Q: What does r²SCAN give for Sc4GeS2 in I4/mmm?
A: The net moment is 0.00 μB/formula unit.

Q: What does vdW-DF-cx give for Co6 Rh1 in No. 63 (remark: another spin order may be lower)?
A: The net moment is 10.72 μB/formula unit.

Task: estimate the DFT-LDA result for Br6 Cd1 Cr1 Tl1 in No. 149 (remark: another spin order may be lower).
Answer: net moment 3.00 μB/formula unit

Q: What does r²SCAN give for Hf3ZrSi2 in Fmm2?
A: The net moment is 0.00 μB/formula unit.

Task: estimate the GGA-PBE result for Au1 Se1 U1 in No. 139.
Answer: net moment 3.02 μB/formula unit

Q: What does r²SCAN give for LaIrIn2 in Pbcm?
A: The net moment is 0.00 μB/formula unit.

Task: estimate the r²SCAN result for Co2 Sc1 Sn1 in No. 194.
Answer: net moment 0.00 μB/formula unit

Task: estimate the vdW-DF3-opt2 result for Co2 Mn1 Sn1 in No. 225.
Answer: net moment 5.03 μB/formula unit

Task: estimate the r²SCAN result for Al1 Hg5 in No. 194.
Answer: net moment 0.00 μB/formula unit

Q: What does r²SCAN+rVV10 give for BaThAsTe in R3m?
A: The net moment is 0.00 μB/formula unit.

Task: estimate the r²SCAN result for K3NaAg4(NO3)4F4 in Pm.
Answer: net moment 0.00 μB/formula unit

Task: estimate the r²SCAN result for antiperovskite Sr₃SnO.
Answer: net moment 0.00 μB/formula unit

Task: estimate the r²SCAN result for O25 V1 W8 in No. 2 (remark: the magnetic order is undecided).
Answer: net moment 0.52 μB/formula unit

Q: What does r²SCAN give for As2 Ba1 Mn1 Zn1 in No. 119?
A: The net moment is 0.00 μB/formula unit.

Task: estimate the r²SCAN result for Bi1 Cl2 Nd1 O2 in No. 99 (remark: 4f moments left out).
Answer: net moment 0.00 μB/formula unit

Q: What does r²SCAN give for Ba10CuZn4W5O30 in C2/m?
A: The net moment is 1.0 μB/formula unit.